Simulation summary

formula	symmetry	functional	result
Ti2Pd2GaAl	#187	r2SCAN	occupation n_4p per Ga atom 2.5; gallium 4p band centre (filled states only, Fermi level at zero) -3.22 eV; occupation n_3p per Al atom 2.4; aluminum 3p band centre (filled states only, Fermi level at zero) -2.98 eV
GdYRh2Ga	#44	r2SCAN	occupation n_4d per Rh atom 8.4; rhodium 4d band centre (filled states only, Fermi level at zero) -2.55 eV; occupation n_4s per Ga atom 1.2; gallium 4s band centre (filled states only, Fermi level at zero) -7.03 eV; occupation n_4p per Ga atom 2.2; gallium 4p band centre (filled states only, Fermi level at zero) -2.96 eV
Cu3CrS4	#215	r2SCAN	occupation n_3d per Cu atom 9.6; copper 3d band centre (filled states only, Fermi level at zero) -2.72 eV; occupation n_3d per Cr atom 5.1; chromium 3d band centre (filled states only, Fermi level at zero) -3.10 eV; occupation n_3p per S atom 4.7; sulfur 3p band centre (filled states only, Fermi level at zero) -4.05 eV
C6H13FO5	#4	r²SCAN+rVV10	occupation n_2p per F atom 5.3; normalized first moment of the occupied F 2p projected density of states about the VBM -4.85 eV
YMg4Zn2	P42/mnm	r2SCAN	occupation n_4d per Y atom 2.6; yttrium 4d band centre (filled states only, Fermi level at zero) -1.48 eV; occupation n_3d per Zn atom 10; zinc 3d band centre (filled states only, Fermi level at zero) -7.41 eV
MgPt2Sn2	#59	r2SCAN	occupation n_5d per Pt atom 9.2; platinum 5d band centre (filled states only, Fermi level at zero) -3.70 eV; occupation n_5s per Sn atom 1.5; tin 5s band centre (filled states only, Fermi level at zero) -7.88 eV; occupation n_5p per Sn atom 2.8; tin 5p band centre (filled states only, Fermi level at zero) -3.90 eV
ScMnRuSi2	#119	r2SCAN	occupation n_3p per Si atom 3.1; silicon 3p band centre (filled states only, Fermi level at zero) -3.71 eV
PdGa2Sn	#11	r2SCAN	occupation n_5s per Sn atom 1.4; tin 5s band centre (filled states only, Fermi level at zero) -6.93 eV; occupation n_5p per Sn atom 2.2; tin 5p band centre (filled states only, Fermi level at zero) -3.75 eV
Zr3CuC	#63	r2SCAN	occupation n_4d per Zr atom 3.0; zirconium 4d band centre (filled states only, Fermi level at zero) -1.94 eV; occupation n_3d per Cu atom 9.6; copper 3d band centre (filled states only, Fermi level at zero) -3.45 eV; occupation n_2p per C atom 3.3; carbon 2p band centre (filled states only, Fermi level at zero) -2.98 eV
ε-tungsten semicarbide	-	r2SCAN	occupation n_5d per W atom 4.9; tungsten 5d band centre (filled states only, Fermi level at zero) -3.95 eV; occupation n_2p per C atom 3.3; carbon 2p band centre (filled states only, Fermi level at zero) -6.25 eV
Ba2B12H12	#202	r2SCAN	occupation n_5p per Ba atom 6.0; barium 5p band centre (filled states only, Fermi level at zero) -16.50 eV; occupation n_2p per B atom 2.4; boron 2p band centre (filled states only, Fermi level at zero) -8.27 eV; occupation n_1s per H atom 0.9; hydrogen 1s band centre (filled states only, Fermi level at zero) -8.56 eV
YInSn2Br8	P2/m	r²SCAN+rVV10	occupation n_4d per Y atom 1.7; occupation n_5s per In atom 1.9; normalized first moment of the occupied In 5s projected density of states about the VBM -2.45 eV; occupation n_5p per In atom 0.9; occupation n_5s per Sn atom 2.0; normalized first moment of the occupied Sn 5s projected density of states about the VBM -5.78 eV